Calculations on Y3C2 (space group P-3m1) with r2SCAN+rVV10 yield a cohesive energy of 6.12 eV atom⁻¹ and a ρ_calc of 4.60 g cm⁻³.
With r2SCAN+rVV10, we obtain for MgCeK2Te4 (space group P2/m) a cohesive energy of 3.54 eV atom⁻¹, a ρ_calc of 4.54 g cm⁻³ and a ΔEf with SOC of -1.293 eV atom⁻¹.
With r²SCAN, we obtain for AlAg6Ba12 (space group Im-3) a cohesive energy of 2.54 eV atom⁻¹ and a ρ_calc of 4.81 g cm⁻³.
Calculations on KRb2F6 (space group Pm) with r²SCAN yield a cohesive energy of 2.84 eV atom⁻¹ and a ρ_calc of 3.01 g cm⁻³.
With r²SCAN, we obtain for La (space group R-3m) a cohesive energy of 3.93 eV atom⁻¹ and a ρ_calc of 6.15 g cm⁻³. In experiments on La (P63/mmc), the cohesive energy is 103 kcal/mol. In experiments on La (phase not stated), the density is 6.15 g/cm³ (293 K, one allotrope, not named).
With r²SCAN, we obtain for NpSrNa2O4 (space group P2/m) a cohesive energy of 5.17 eV atom⁻¹, a ρ_calc of 5.96 g cm⁻³ and a ΔEf with SOC of -2.710 eV atom⁻¹.
With r²SCAN, we obtain for Na2NpTaN4 (space group P2/m) a cohesive energy of 5.30 eV atom⁻¹, a ρ_calc of 8.17 g cm⁻³ and a ΔEf with SOC of -1.108 eV atom⁻¹.
Calculations on Na2MgNpSe4 (space group P2/m) with r²SCAN yield a cohesive energy of 3.85 eV atom⁻¹, a ρ_calc of 5.25 g cm⁻³ and a ΔEf with SOC of -1.551 eV atom⁻¹.
Calculations on Nb4GaSe4S4 (space group F-43m) with r²SCAN yield a cohesive energy of 4.99 eV atom⁻¹.
Calculations on La12Y6Sc (space group R-3) with r²SCAN yield a cohesive energy of 3.96 eV atom⁻¹ and a ρ_calc of 5.50 g cm⁻³.
With r²SCAN, we obtain for CeNiAs (space group P-6m2) a cohesive energy of 4.96 eV atom⁻¹ and a ρ_calc of 7.78 g cm⁻³.
Calculations on NpBeSrN3 (space group P21/m) with r²SCAN yield a cohesive energy of 5.34 eV atom⁻¹, a ρ_calc of 7.19 g cm⁻³ and a ΔEf with SOC of -1.305 eV atom⁻¹.
Calculations on KHF2 (space group R-3m) with AFQMC yield a cohesive energy of 3.649 eV atom⁻¹.
With r²SCAN, we obtain for Eu3S2F4 (space group I4/mmm) a cohesive energy of 5.18 eV atom⁻¹ and a ρ_calc of 6.43 g cm⁻³.
Calculations on In2Rh4NiFe (space group P4/mmm) with r²SCAN yield a cohesive energy of 4.77 eV atom⁻¹ and a ρ_calc of 10.65 g cm⁻³.
With r2SCAN+rVV10, we obtain for Ce4O4I3Cl (space group P4mm) a cohesive energy of 5.96 eV atom⁻¹ and a ρ_calc of 6.05 g cm⁻³.
Calculations on Ag2Ba6O (space group P21/c) with r²SCAN yield a cohesive energy of 3.00 eV atom⁻¹ and a ρ_calc of 4.82 g cm⁻³.